formula & space group & system & functional & remark & result \\
\hline
Li1 Pd1 Si1 Y1 & F-43m & - & r2SCAN & - & lowest optical phonon at the zone centre (negative if imaginary) 149.6 cm⁻¹ \\
EuAl$_3$(BO$_3$)$_4$ (europium aluminum borate) & C2 & - & r2SCAN & - & isochoric specific heat at 298 K 0.626 J/(g K) \\
Bi1 Ca4 N2 Sb1 Zn2 & P4/mmm & P4/mmm ordered phase, 0% dissimilar pairs & HSE06 & doubtful: it includes the strain energy of another functional's geometry & energy relative to the I4/mmm order -1.634 meV/atom \\
K$_2$Pt(CN)$_6$ (potassium hexacyanoplatinate(IV)) & P-31m & - & r2SCAN & - & theoretical least direct gap 6.06 eV; theoretical band gap with spin-orbit coupling 5.97 eV \\
In2 N4 Sc1 Y1 & I-4m2 & - & B1WC & - & theoretical smallest direct gap 2.278 eV \\
Ge3 Ru3 Sc2 Zr1 & Amm2 & - & r2SCAN & - & theoretical band gap 0.00 eV \\
Al4 As1 B1 P4 & I-4 & - & MACE-MPA-0 (machine-learned potential) & - & lowest optical phonon at the zone centre (negative if imaginary) 134.2 cm⁻¹ \\
Co1 Ir1 Ti4 & P4/mmm & - & PBEsol+DMFT & - & largest lasting moment of a d shell in the paramagnet 0.296 μB; largest instantaneous moment of a d shell 1.647 μB \\
half-Heusler MgCuSb & F-43m & - & r2SCAN & - & states at Fermi level with spin-orbit coupling 0.11 per eV per atom \\
BaSr(O2)2 & C2/m & - & r2SCAN & - & electron Frohlich coupling 4.64; electron polaron binding 201 meV; hole Frohlich coupling 9.94; mean longitudinal polar phonon 40 meV \\
Sr2Zn5Al & Cmcm & - & r2SCAN & - & interband ε2 (3 eV) 8.5; interband ε2 (5 eV) 3.8 \\
MgZnMn4S8 & I-4m2 & - & r2SCAN & - & quadrupole coupling size (Zn) 3.57 MHz; highest NQR line (Zn) 1.07 MHz; field gradient Vzz (Mn) 1.16 ×10²¹ V/m²; field gradient's asymmetry (Mn) 0.13; quadrupole coupling size (Mn) 9.26 MHz; highest NQR line (Mn) 2.77 MHz \\
Mo1 Ni1 Rh1 & Imm2 & - & r2SCAN & - & electrons per atom (filled shells, Mo 4d) 5.2; band centre from the Fermi level (filled shells, Mo 4d) -2.97 eV; electrons per atom (filled shells, Ni 3d) 8.8; band centre from the Fermi level (filled shells, Ni 3d) -1.89 eV; electrons per atom (filled shells, Rh 4d) 8.2; band centre from the Fermi level (filled shells, Rh 4d) -3.17 eV \\
O6 Se1 Sr1 V1 & P-31c & - & r²SCAN shifted to the HSE06 gap & - & refractive index at 589 nm (across c) 2.16; refractive index at 589 nm (along c) 1.90 \\
Rb2Co(H2P2O7)2·2H2O & P-1 & - & r²SCAN+U & - & bulk modulus 24 GPa \\
Ru1 Ti2 & I4/mmm & - & r2SCAN & - & interband ε2 (0.5 eV) 77; interband ε2 (0.75 eV) 27; interband ε2 (1 eV) 12; interband ε2 (1.25 eV) 15; interband ε2 (1.5 eV) 24; interband ε2 (2 eV) 36 \\
MnCo2CuInSi & P4mm & - & r2SCAN & - & net moment 0.00 μB/atom \\
C$_{14}$H$_{20}$O$_8$ & C2 & - & r²SCAN+rVV10 & - & nearest neighbours (C–H) 1.09 Å; nearest neighbours (C–O) 1.21 Å \\
CsOsO$_3$N (cesium osmiamate) & Pnma & - & HSE06 & - & electronic permittivity 2.72; refractive index 1.65; birefringence 0.033; reflectance below the gap 0.060; electronic polarisability 10.8 Å³ per formula unit \\
Al7 Hf1 Mn5 & Imm2 & - & r2SCAN & - & plasma frequency 1.57 eV; rms Fermi velocity 1.62 ×10⁵ m/s; resistivity times mean free path 35.4 ×10⁻¹⁶ Ω m²; lowest plasma frequency 1.48 eV; highest plasma frequency 1.70 eV; resistivity times mean free path along best axis 31.4 ×10⁻¹⁶ Ω m² \\
SrAl$_2$S$_4$ (strontium thioaluminate) & Fddd & $\mathrm{H_{i}}$, defect formation energy minimized over growth conditions & r²SCAN with HSE06 band edges & - & formation energy with Fermi level at valence band top (charge +1) -0.29 eV; formation energy with Fermi level at valence band top (charge 0) 2.85 eV; formation energy with Fermi level at valence band top (charge -1) 4.53 eV \\
B21 W5 & P6$_3$/m & - & B3LYP & - & energy of formation -0.18 eV/atom \\
Ta$_{0.77}$Sc$_{0.16}$Hf$_{0.07}$O$_{2.305}$ glass & - & - & r²SCAN+rVV10 & a learned potential made the glass & density 7.455 g/cm³; Young's modulus 108.908 GPa; mean coordination of the cations 5.844; mean bond length 2.001 Å; formation energy -3.179 eV/atom \\
Br1 Co1 Te1 & R3m & - & HLE17 & - & theoretical band gap 0.90 eV \\